First-principles data

At the r2SCAN+SOC level, electron transport in tetragonal AlAgSiTe$_{4}$ in #82 shows a 900 K Seebeck coefficient when doped to 1e+18 carriers per cubic centimeter of -554 uV/K, a 900 K Seebeck coefficient when doped to 1e+19 carriers per cubic centimeter of -360 uV/K, a 900 K Seebeck coefficient when doped to 1e+20 carriers per cubic centimeter of -179 uV/K and a 900 K Seebeck coefficient when doped to 1e+21 carriers per cubic centimeter of -80 uV/K.